First-principles data

Q: What does r²SCAN give for monoclinic zinc diarsenide?
A: The avg. Bader charge (Zn) is 0.57 e and the avg. Bader charge (As) is -0.28 e.